Calculated properties

Co2 N3 Sc1 Sr2 (space group P2/m); DFT (r2SCAN); ρ 4.84 g/cc; formation energy ΔEcp relative to the most competing phases 107 meV/atom; atomization energy per atom 4.81 eV/atom
Ag5 In1 Mg6 (space group Immm); DFT (r2SCAN); worst-axis ρ0λ 13.8 ×10⁻¹⁶ Ω m²
Cu1 Fe4 Ti1 (space group F4̄3m); r²SCAN + spin-orbit coupling; orbital magnetic moment of titanium with spins along the a axis -0.025 Bohr magnetons; orbital magnetic moment of iron with spins along the a axis 0.037 Bohr magnetons; orbital magnetic moment of copper with spins along the a axis 0.015 Bohr magnetons
CsCl-type iron monosilicide, Ag atom occupying a Fe lattice site, 12.5% Ag substitution; optPBE-vdW; spin polarisation of the electronic states near the Fermi level 34.98 %; total magnetic moment per cell 2.04 Bohr magnetons; largest atomic spin magnetic moment 0.599 Bohr magnetons
Cs2H2TeSe (space group P1); rMS-RPBEl; computed electronic band gap 3.2 eV
Mo1 Pt1 S6 Ti1 (space group P3m1); r²SCAN+rVV10; enthalpy of formation -0.9 eV/atom
Ge1 Mn1 Y1 (space group Pnma); DFT (r2SCAN); Vzz(Y) -1.79 ×10²¹ V/m²; EFG asymmetry (Y) 0.39; Vzz(Mn) -1.76 ×10²¹ V/m²; EFG asymmetry (Mn) 0.84; Mn quadrupolar coupling constant CQ (absolute value) 14.0 MHz; highest ν_NQR(Mn) 3.81 MHz
Ba3 Ca1 Te8 Y3 (space group R3̄m); r²SCAN+rVV10; occupied Te 5p band center relative to the Fermi level -3.27 eV